[r2SCAN+D3(BJ)] GaTe (gallium telluride) [R3̄m]: unit-cell volume (hexagonal axes, 12 atoms) = 365.4 Å³, volume per atom = 30.45 Å³